NaH3SO5 (space group Cc) / r2SCAN / volume of the conventional unit cell 425.9 Å³ / number of formula units Z 4 / volume per atom 10.65 Å³
SrNiPdZn (space group R3m) / r2SCAN / volume of the conventional unit cell (hexagonal axes) 248.2 Å³ / number of formula units Z 3
TaVC2 (space group R-3m) / PBEsol / volume of the conventional unit cell (hexagonal axes) 118.7 Å³ / number of formula units Z 3 / volume per atom 9.890 Å³
Si2BC2P (space group Cmc21) / r2SCAN / volume of the conventional unit cell (Z = 4) 258.7 Å³
Mn3CoNi2 (space group Pmmm) / PET-OMat-S (machine-learned potential) (remark: not the ground state) / volume of the conventional unit cell (Z = 1) 64.86 Å³ / volume per atom 10.81 Å³
CrF3 (space group R-3c) / B3LYP / volume of the conventional unit cell (hexagonal axes) 309.8 Å³ / number of formula units Z 6
Tm2CoGa3 (space group P63/mmc) / PBE / volume of the conventional unit cell 214.2 Å³ / number of atoms in the cell 12
CaRh2O4 (space group Pnma) / r2SCAN / volume of the conventional unit cell 303.2 Å³ / number of atoms in the cell 28 / volume per atom 10.83 Å³